We ran DFT (r2SCAN) on Ti6PtSn [Pm-3] and found that its interband ε_2 at 3 eV is 13 and its interband ε_2 at 5 eV is 8.2.
We ran DFT (r2SCAN) on Ca5Ni4 [C2/m, monoclinic] and found that its interband ε_2 at 3 eV is 9.4 and its interband ε_2 at 5 eV is 2.5.
When Zr2Rh6C [Fm-3m] is calculated with DFT (r2SCAN), the interband ε_2 at 3 eV is 30 and the interband ε_2 at 5 eV is 11.
We ran DFT (r2SCAN) on Sc2TaN3 [Pnma] and found that its interband ε_2 at 3 eV is 1.5 and its interband ε_2 at 5 eV is 6.9.
When LaAu3Al7 [R-3c, rhombohedral] is calculated with DFT (r2SCAN), the interband ε_2 at 3 eV is 20 and the interband ε_2 at 5 eV is 7.0.
We ran DFT (r2SCAN) on La4YIn5 [P4/mmm, tetragonal] and found that its interband ε_2 at 3 eV is 9.2 and its interband ε_2 at 5 eV is 5.3.
We ran DFT (r2SCAN) on AlHf4S8 [F-43m, cubic] and found that its interband ε_2 at 0.5 eV is 22, its interband ε_2 at 0.75 eV is 13, its interband ε_2 at 1 eV is 9.4, its interband ε_2 at 1.25 eV is 3.6, its interband ε_2 at 1.5 eV is 2.3 and its interband ε_2 at 2 eV is 1.2.
We ran DFT (r2SCAN) on Y2Pd2Ag3 [C2/m, monoclinic] and found that its interband ε_2 at 3 eV is 11 and its interband ε_2 at 5 eV is 6.4.
When ScIrGa2 [P21/m] is calculated with DFT (r2SCAN), the interband ε_2 at 0.5 eV is 44, the interband ε_2 at 0.75 eV is 35, the interband ε_2 at 1 eV is 29, the interband ε_2 at 1.25 eV is 25, the interband ε_2 at 1.5 eV is 17 and the interband ε_2 at 2 eV is 16.
We ran DFT (r2SCAN) on SmPd2Si [Pnma] and found that its interband ε_2 at 3 eV is 12 and its interband ε_2 at 5 eV is 7.6.
When epsilon-hafnium dihydride is calculated with DFT (r2SCAN), the interband ε_2 at 3 eV is 12 and the interband ε_2 at 5 eV is 4.8.
We ran DFT (r2SCAN) on TiIr2 [Cmmm, orthorhombic] and found that its interband ε_2 at 0.5 eV is 46, its interband ε_2 at 0.75 eV is 34, its interband ε_2 at 1 eV is 26, its interband ε_2 at 1.25 eV is 26, its interband ε_2 at 1.5 eV is 29 and its interband ε_2 at 2 eV is 36.
When LaIr2Si [Cmcm, orthorhombic] is calculated with DFT (r2SCAN), the interband ε_2 at 3 eV is 17 and the interband ε_2 at 5 eV is 7.9.
When Ti4WC5 [R-3m, rhombohedral] is calculated with DFT (r2SCAN), the interband ε_2 at 3 eV is 19 and the interband ε_2 at 5 eV is 11.
When Ba2CaAu2 [P4/mbm, tetragonal] is calculated with DFT (r2SCAN), the interband ε_2 at 3 eV is 1.7 and the interband ε_2 at 5 eV is 6.3.
When KV2TeO8 [C2/m] is calculated with DFT (r2SCAN), the interband ε_2 at 3 eV is 2.6 and the interband ε_2 at 5 eV is 4.4.
We ran r²SCAN+rVV10 on BaAgBi [P63/mmc, hexagonal] and found that its interband ε_2 at 0.5 eV is 4.7, its interband ε_2 at 0.75 eV is 4.8, its interband ε_2 at 1 eV is 5.7, its interband ε_2 at 1.25 eV is 7.5, its interband ε_2 at 1.5 eV is 7.3 and its interband ε_2 at 2 eV is 22.
When Y4Ni2InGe4 [C2/m] is calculated with DFT (r2SCAN), the interband ε_2 at 0.5 eV is 31, the interband ε_2 at 0.75 eV is 25, the interband ε_2 at 1 eV is 26, the interband ε_2 at 1.25 eV is 25, the interband ε_2 at 1.5 eV is 23 and the interband ε_2 at 2 eV is 21.
We ran DFT (r2SCAN) on NdCuGe2 [Cmcm] and found that its interband ε_2 at 3 eV is 14 and its interband ε_2 at 5 eV is 9.0.
We ran r²SCAN+rVV10 on RuIBr2 [Amm2, orthorhombic] and found that its interband ε_2 at 0.5 eV is 1.4, its interband ε_2 at 0.75 eV is 1.8, its interband ε_2 at 1 eV is 0.83, its interband ε_2 at 1.25 eV is 0.66, its interband ε_2 at 1.5 eV is 2.4 and its interband ε_2 at 2 eV is 4.9.
We ran DFT (r2SCAN) on Sc6Ru7Al16 [Fm-3m, cubic] and found that its interband ε_2 at 0.5 eV is 51, its interband ε_2 at 0.75 eV is 68, its interband ε_2 at 1 eV is 49, its interband ε_2 at 1.25 eV is 34, its interband ε_2 at 1.5 eV is 22 and its interband ε_2 at 2 eV is 12.
We ran DFT (r2SCAN) on Nb3Mo3Al2 [R32, rhombohedral] and found that its interband ε_2 at 3 eV is 24 and its interband ε_2 at 5 eV is 14.
When Y2Pd2Sn [Immm] is calculated with DFT (r2SCAN), the interband ε_2 at 3 eV is 8.8 and the interband ε_2 at 5 eV is 8.6.
When Y4RuPt [C2/c, monoclinic] is calculated with DFT (r2SCAN), the interband ε_2 at 3 eV is 13 and the interband ε_2 at 5 eV is 7.1.